First-principles data

cerium zinc silicide CeZnSi (P-6m2) | DFT (r2SCAN) | conventional cell volume: 64.74 Å³ | number of atoms in the cell: 3
Al6P2As3Sb (P3m1) | optB86b-vdW | conventional cell volume (Z = 1): 280.2 Å³
gallium aluminum phosphide Ga4AlP5 (I-4m2) | GFN1-xTB (tight binding) | conventional cell volume: 445.3 Å³ | number of formula units Z: 2
Zn4SiGeO8 (F-43m) | MACE-MPA-0 (machine-learned potential) | conventional cell volume: 587.6 Å³ | number of formula units Z: 4